| Crystal | Space group | Method | Result |
|---|---|---|---|
| FeGeS2 | Pmn2_1 | r2SCAN+rVV10 | cell volume 163.4 Å³; number of formula units Z 2; volume per atom 20.42 Å³ |
| MgZn2S3 | Pmm2 | r2SCAN | volume of the conventional unit cell 246.9 Å³; number of atoms in the cell 12 |
| Mg2LaSi2 | P4/mmm | PET-OMAD-S (machine-learned potential) | unit-cell volume (5 atoms) 105.1 Å³ |
| NiTeSe | P3m1 | r2SCAN+rVV10 | unit-cell volume (3 atoms) 60.45 Å³ |
| RuPdNi2B2 | Fmm2 | PBEsol | volume of the conventional unit cell (Z = 4) 239.3 Å³ |
| ordered Si0.25Ge0.75N | Pm | r2SCAN | cell volume V 111.7 Å³; number of atoms in the cell 8 |
| ScSI | R-3m | PET-OMAD-S+D3(BJ) (machine-learned potential) | cell volume (hexagonal axes) 450.4 Å³; number of atoms in the cell 18 |
| CaIr2SiSn | I4mm | vdW-DF-cx | cell volume 188.6 Å³; number of atoms in the cell 10 |
| RbAlBr6 | P1 | MACE-MPA-0 (machine-learned potential) | cell volume 349.5 Å³; number of atoms in the cell 8 |
| LiCeCl5 | C2/c | r2SCAN+rVV10 | unit cell volume 812.8 Å³; number of atoms in the cell 28 |
| Ga3P2Sb | P3m1 | PBE | unit cell volume 142.6 Å³; number of formula units Z 1 |
| CaRhSi2 | Pnma | r2SCAN | volume of the unit cell 286.9 Å³; number of atoms in the cell 16 |
| AgCu2AsSe4 | Fmm2 | PBEsol | cell volume V 714.7 Å³; number of formula units Z 4 |
| KRhSSe | R3m | WC | conventional cell volume (hexagonal axes) 254.4 Å³; number of atoms in the cell 12; volume per atom 21.20 Å³ |
| Na2CdO2 | Cc | HSE06 | unit cell volume 297.8 Å³; number of formula units Z 4 |
| YRu4Pb6 | I-42m | PET-OMat-S (machine-learned potential) | unit cell volume (Z = 2) 511.8 Å³ |